Simulation summary

compound & space group & case & experiment & method & remark & result \\
\hline
YRhSb & P63mc & - & - & r²SCAN & - & bulk modulus 109 GPa \\
Fe6 Si1 & #166 & - & - & r2SCAN with spin–orbit coupling & - & spin magnetisation 2.16 T \\
In1 Pd6 V1 & #123 & - & - & r²SCAN & - & bulk modulus 171 GPa \\
Au1 Ba1 La1 S2 Se1 & #63 & K-for-Ba substitution (K_Ba) & - & HSE06 & further charges may be stable & transition level above valence band (0/-1) 0.04 eV; transition level below conduction band (0/-1) 2.39 eV \\
IrPtSnSiSb & P1 & - & - & r2SCAN+rVV10 & - & net moment 0.00 μB/atom \\
Sr2LaPaP4 & P2/m & - & - & r2SCAN+rVV10 & - & volume 27.0 Å³/atom \\
B2 Ho2 Na2 O10 Te1 & #14 & Na interstitial migration, ion charge: 1, path: the easiest & - & r2SCAN on a learned potential's paths & - & migration barrier 0.17 eV \\
cubic Rb2S & - & at 300 K & - & r2SCAN+rVV10 & - & lattice thermal conductivity 3.3 W/(m K); isotopically pure lattice thermal conductivity 3.3 W/(m K); lattice thermal conductivity in 100 nm grains 2.3 W/(m K); lattice thermal diffusivity 3.1 mm²/s; isochoric heat capacity 1.06 MJ/(m³ K); heat capacity weighted anharmonic linewidth percent of frequency 3.2 \\
O4 Pb3 & #55 & +3% uniaxial strain along [010] & - & r²SCAN & - & energy relative to the unstrained cell 4.003 meV/atom; uniaxial stress, positive in tension 2.418 GPa \\
Ba1 F4 Mg1 & #36 & - & density = 4.539 g/cm³ (orthorhombic, 293 K, X-ray density) & r2SCAN+rVV10 & - & density 4.65 g/cm³; energy above competing phases 8 meV/atom; cohesive energy 5.32 eV/atom \\
KLaS4 & P4/nbm & - & - & r2SCAN+rVV10 & - & hole mass (in the ab plane) 0.45 m_e; hole mass (along c) 32 m_e \\
(010)-oriented I4 K2 O20 U3 surface & #2 & terminated by O over O and K, from the bulk band edges & - & HSE06 & - & surface ionization energy 8.43 eV \\
ScMgSn4 & I4/mcm & - & - & r²SCAN & - & mean Bader basin volume (Sc) 13.2 Å³; mean Bader basin volume (Mg) 6.4 Å³; mean Bader basin volume (Sn) 32.9 Å³ \\
ilmenite-type LiAsO3 & R-3 & - & - & r2SCAN+rVV10 & - & energy of formation -1.77 eV/atom \\
F5 Ni3 O1 & #10 & - & - & r2SCAN+U & - & mean Bader basin volume (Ni) 8.6 Å³; mean Bader basin volume (O) 12.3 Å³; mean Bader basin volume (F) 12.2 Å³ \\
MnTiF6 & Fm-3m & - & - & r²SCAN & - & hole mass (harmonic mean over directions) 1.520 m_e; largest spin moment on one atom 4.489 μB \\